{"formula": "graphite (C)", "sg": "P63/mmc", "case": "(0001) facet, C termination above C", "xc": "r2SCAN+rVV10", "cleavage energy [meV/Å^2]": 26.0, "average surface stress (fxx + fyy)/2 (positive in tension) [N/m]": 0.0}